We ran r2SCAN+rVV10 with HSE06 band edges on CaMg2Sb2 (0001) covered by AlGaAs2 (100) [zincblende (110)] and found that its valence-band offset (AlGaAs2 minus CaMg2Sb2) is -0.49 eV and its conduction-band offset (AlGaAs2 minus CaMg2Sb2) is 0.09 eV. We ran r2SCAN+rVV10 with HSE06 band edges on InSb (110) covered by CdSiAs2 (110) and found that its valence-band offset (CdSiAs2 minus InSb) is -0.34 eV and its conduction-band offset (CdSiAs2 minus InSb) is 1.02 eV. When HfS2 (0001) covered by Ca2Sn (001) is calculated with r2SCAN+rVV10 with HSE06 band edges, the valence-band offset (Ca2Sn minus HfS2) is 1.73 eV and the conduction-band offset (Ca2Sn minus HfS2) is 0.26 eV. When I-42m Cu2CdGeSe4(001) on F-43m GaAs(100) is calculated with r2SCAN+rVV10 with HSE06 band edges, the valence-band offset (Cu2CdGeSe4 minus GaAs) is -0.995 eV and the conduction-band offset (Cu2CdGeSe4 minus GaAs) is -1.47 eV. When Sr2Ta2O7 (010) covered by GaP (110) is calculated with r2SCAN+rVV10 with HSE06 band edges, the valence-band offset (GaP minus Sr2Ta2O7) is 3.26 eV and the conduction-band offset (GaP minus Sr2Ta2O7) is 1.11 eV. We ran r2SCAN+rVV10 with HSE06 band edges on BaPdS2 (110) covered by MgPSe3 (0001) and found that its valence-band offset (MgPSe3 minus BaPdS2) is -2.09 eV and its conduction-band offset (MgPSe3 minus BaPdS2) is -0.29 eV. When Cm AlGa3N4(010) [wurtzite (11-20)] on Cmcm Ta3N5(110) is calculated with r2SCAN+rVV10 with HSE06 band edges, the valence-band offset (AlGa3N4 minus Ta3N5) is -0.07 eV and the conduction-band offset (AlGa3N4 minus Ta3N5) is 1.42 eV. When MoSe2 (0001) covered by KHoS2 (10-14) is calculated with r2SCAN+rVV10 with HSE06 band edges (remark: 4f levels left out), the valence-band offset (KHoS2 minus MoSe2) is -0.222 eV and the conduction-band offset (KHoS2 minus MoSe2) is 1.56 eV. When CuInS2 (110) covered by ZrCoBi (110) is calculated with r2SCAN+rVV10 with HSE06 band edges, the valence-band offset (ZrCoBi minus CuInS2) is 0.0545 eV and the conduction-band offset (ZrCoBi minus CuInS2) is 0.162 eV. When ZnSiO3 (110) covered by MgAl2C2 (10-11) is calculated with r2SCAN+rVV10 with HSE06 band edges, the valence-band offset (MgAl2C2 minus ZnSiO3) is 2.88 eV and the conduction-band offset (MgAl2C2 minus ZnSiO3) is -0.14 eV. When SrSb2O6 (10-12) covered by SnO (001) is calculated with r2SCAN+rVV10 with HSE06 band edges, the valence-band offset (SnO minus SrSb2O6) is 3.80 eV and the conduction-band offset (SnO minus SrSb2O6) is -0.814 eV. We ran r2SCAN+rVV10 with HSE06 band edges on Fm-3m CaF2(111) on R-3m Ba3As2O8(0001) and found that its valence-band offset (CaF2 minus Ba3As2O8) is -3.76 eV and its conduction-band offset (CaF2 minus Ba3As2O8) is -0.538 eV. We ran r2SCAN+rVV10 with HSE06 band edges on rhombohedral Ga2O3 (10-11) covered by BeF2 (10-10) and found that its valence-band offset (BeF2 minus Ga2O3) is -2.59 eV and its conduction-band offset (BeF2 minus Ga2O3) is 3.84 eV. When Cu2ZnGeS4 (110) covered by InAs (110) is calculated with r2SCAN+rVV10 with HSE06 band edges, the valence-band offset (InAs minus Cu2ZnGeS4) is 0.81 eV and the conduction-band offset (InAs minus Cu2ZnGeS4) is -0.56 eV. We ran r2SCAN+rVV10 with HSE06 band edges on AlP (110) covered by Sc2O3 (110) and found that its valence-band offset (Sc2O3 minus AlP) is -2.21 eV and its conduction-band offset (Sc2O3 minus AlP) is 1.21 eV. We ran r2SCAN+rVV10 with HSE06 band edges on 4H SiC (10-10) covered by Sc2O2S (0001), fit 3 and found that its valence-band offset (Sc2O2S minus SiC) is -0.713 eV and its conduction-band offset (Sc2O2S minus SiC) is -0.612 eV.